Simulation summary

Crystal	Space group	Method	Result
BaFe₂(PO₄)₂	P1	r2SCAN+U shifted to the HSE06 gap	refractive index n (λ → ∞) 1.77; electronic part of the relative permittivity (ε_el) 3.15; refractive index at 589 nm 1.80; birefringence Δn at long wavelengths 0.039; optical anisotropy Δn (589 nm) 0.051; V-number 39
Ba₂CeMnS₅	Cmc2₁	r2SCAN+rVV10 shifted to the HSE06 gap	refractive index n (λ → ∞) 2.46; electronic part of the relative permittivity (ε_el) 6.03; refractive index at 589 nm 2.64; birefringence Δn at long wavelengths 0.197; optical anisotropy Δn (589 nm) 0.198; optical absorption edge at 1 μm⁻¹ (direct transitions only) 1.58 eV
Cs2RhVS4	Fddd	r2SCAN+rVV10 shifted to the HSE06 gap	refractive index n (λ → ∞) 2.40; electronic part of the relative permittivity (ε_el) 5.76; refractive index at 589 nm 2.51; birefringence Δn at long wavelengths 0.569; optical anisotropy Δn (589 nm) 1.322; optical absorption edge at 1 μm⁻¹ (direct transitions only) 1.49 eV
V(SO₄)₂Cl	C2/m	r2SCAN+rVV10 shifted to the HSE06 gap	refractive index n (λ → ∞) 1.96; electronic part of the relative permittivity (ε_el) 3.85; refractive index at 589 nm 2.24; birefringence Δn at long wavelengths 0.151; optical anisotropy Δn (589 nm) 0.346; optical absorption edge at 1 μm⁻¹ (direct transitions only) 2.05 eV
Rb₂CrTiS₄	Fddd	r2SCAN+rVV10 shifted to the HSE06 gap	refractive index n (λ → ∞) 2.14; electronic part of the relative permittivity (ε_el) 4.58; refractive index at 589 nm 2.21; birefringence Δn at long wavelengths 0.358; optical anisotropy Δn (589 nm) 0.470; optical absorption edge at 1 μm⁻¹ (direct transitions only) 1.74 eV
HgGeS	P3m1	r2SCAN+rVV10 shifted to the HSE06 gap	refractive index n (λ → ∞) 3.42; electronic part of the relative permittivity (ε_el) 11.7; refractive index at 589 nm 3.89; birefringence Δn at long wavelengths 0.272; optical anisotropy Δn (589 nm) 0.413; optical absorption edge at 1 μm⁻¹ (direct transitions only) 1.74 eV
GdMgCuAs₂	P3m1	r2SCAN shifted to the HSE06 gap	refractive index n (λ → ∞) 3.56; electronic part of the relative permittivity (ε_el) 12.7; refractive index at 589 nm 4.64; birefringence Δn at long wavelengths 0.031; optical anisotropy Δn (589 nm) 0.242; optical absorption edge at 1 μm⁻¹ (direct transitions only) 1.58 eV
Rb₃PbGe₂Cl₉	P3̄m1	r2SCAN shifted to the HSE06 gap+SOC	refractive index n (λ → ∞) 2.22; electronic part of the relative permittivity (ε_el) 4.92; refractive index at 589 nm 2.51; birefringence Δn at long wavelengths 0.013; optical anisotropy Δn (589 nm) 0.059; optical absorption edge at 1 μm⁻¹ (direct transitions only) 1.22 eV
Li₂Zr₂CoIrSn₂	P4̄m2	r2SCAN shifted to the HSE06 gap	refractive index n (λ → ∞) 4.04; electronic part of the relative permittivity (ε_el) 16.3; refractive index at 589 nm 5.57; birefringence Δn at long wavelengths 0.019; optical anisotropy Δn (589 nm) 0.028; optical absorption edge at 1 μm⁻¹ (direct transitions only) 1.96 eV
GdRhBr6	C2	r2SCAN+rVV10 shifted to the HSE06 gap	refractive index n (λ → ∞) 2.13; electronic part of the relative permittivity (ε_el) 4.55; refractive index at 589 nm 2.25; birefringence Δn at long wavelengths 0.042; optical anisotropy Δn (589 nm) 0.055; V-number 11
Na4CoTeO6	P2/c	r2SCAN+U shifted to the HSE06 gap	refractive index n (λ → ∞) 1.77; electronic part of the relative permittivity (ε_el) 3.13; refractive index at 589 nm 1.80; birefringence Δn at long wavelengths 0.050; optical anisotropy Δn (589 nm) 0.057; V-number 33
PuNbO₆	R3̄	r2SCAN shifted to the HSE06 gap	refractive index n (λ → ∞) 2.68; electronic part of the relative permittivity (ε_el) 7.16; refractive index at 589 nm 3.07; birefringence Δn at long wavelengths 0.040; optical anisotropy Δn (589 nm) 0.050; optical absorption edge at 1 μm⁻¹ (direct transitions only) 2.44 eV
PtSiS	Pbca	r2SCAN shifted to the HSE06 gap	refractive index n (λ → ∞) 3.58; electronic part of the relative permittivity (ε_el) 12.8; refractive index at 589 nm 4.41; birefringence Δn at long wavelengths 0.083; optical anisotropy Δn (589 nm) 0.017; optical absorption edge at 1 μm⁻¹ (direct transitions only) 2.07 eV
HgIF	P2₁/m	r2SCAN+rVV10 shifted to the HSE06 gap	refractive index n (λ → ∞) 2.28; electronic part of the relative permittivity (ε_el) 5.20; refractive index at 589 nm 2.61; birefringence Δn at long wavelengths 0.609; optical anisotropy Δn (589 nm) 1.070; optical absorption edge at 1 μm⁻¹ (direct transitions only) 2.02 eV
RbEuW₂O₈	C2/c	r2SCAN shifted to the HSE06 gap	refractive index n (λ → ∞) 1.99; electronic part of the relative permittivity (ε_el) 3.94; refractive index at 589 nm 2.03; birefringence Δn at long wavelengths 0.049; optical anisotropy Δn (589 nm) 0.057; V-number 27
GdTeI	Pmmn	r2SCAN+rVV10 shifted to the HSE06 gap	refractive index n (λ → ∞) 2.50; electronic part of the relative permittivity (ε_el) 6.25; refractive index at 589 nm 2.82; birefringence Δn at long wavelengths 0.231; optical anisotropy Δn (589 nm) 0.451; optical absorption edge at 1 μm⁻¹ (direct transitions only) 2.46 eV
Ca10(PO4)6S	P-3	r2SCAN shifted to the HSE06 gap	refractive index n (λ → ∞) 1.71; electronic part of the relative permittivity (ε_el) 2.94; refractive index at 589 nm 1.73; birefringence Δn at long wavelengths 0.010; optical anisotropy Δn (589 nm) 0.012; V-number 55
Cs2HfCl5F	I4mm	r2SCAN+rVV10 shifted to the HSE06 gap	refractive index n (λ → ∞) 1.71; electronic part of the relative permittivity (ε_el) 2.91; refractive index at 589 nm 1.73; birefringence Δn at long wavelengths 0.035; optical anisotropy Δn (589 nm) 0.039; V-number 41
ScCr₂VO₆	R3	r2SCAN+U shifted to the HSE06 gap	refractive index n (λ → ∞) 2.19; electronic part of the relative permittivity (ε_el) 4.80; refractive index at 589 nm 2.26; birefringence Δn at long wavelengths 0.023; optical anisotropy Δn (589 nm) 0.022; V-number 21
Na₂Lu(CO₃)(PO₄)	P2₁/m	r2SCAN shifted to the HSE06 gap	refractive index n (λ → ∞) 1.57; electronic part of the relative permittivity (ε_el) 2.47; refractive index at 589 nm 1.58; birefringence Δn at long wavelengths 0.080; optical anisotropy Δn (589 nm) 0.084; V-number 67
NaCaFeAmO₆	F4̄3m	r2SCAN+U shifted to the HSE06 gap	refractive index n (λ → ∞) 2.55; electronic part of the relative permittivity (ε_el) 6.49; refractive index at 589 nm 2.24; optical absorption edge at 1 μm⁻¹ (direct transitions only) 1.87 eV; theoretical onset–gap separation (E_onset − E_gap) 0.24 eV; optical absorption edge at 10 μm⁻¹ (direct transitions only) 1.92 eV
RbOsF8	P4/nmm	r2SCAN shifted to the HSE06 gap	refractive index n (λ → ∞) 1.70; electronic part of the relative permittivity (ε_el) 2.90; refractive index at 589 nm 1.74; birefringence Δn at long wavelengths 0.040; optical anisotropy Δn (589 nm) 0.027; V-number 21
TbBi₂O₄Br	P4/mmm	r2SCAN shifted to the HSE06 gap	refractive index n (λ → ∞) 2.27; electronic part of the relative permittivity (ε_el) 5.17; refractive index at 589 nm 2.37; birefringence Δn at long wavelengths 0.098; optical anisotropy Δn (589 nm) 0.102; optical absorption edge at 1 μm⁻¹ (direct transitions only) 3.06 eV
TlCe₂CuS₄	Cmcm	r2SCAN shifted to the HSE06 gap	refractive index n (λ → ∞) 2.40; electronic part of the relative permittivity (ε_el) 5.75; refractive index at 589 nm 2.55; birefringence Δn at long wavelengths 0.062; optical anisotropy Δn (589 nm) 0.065; optical absorption edge at 1 μm⁻¹ (direct transitions only) 2.66 eV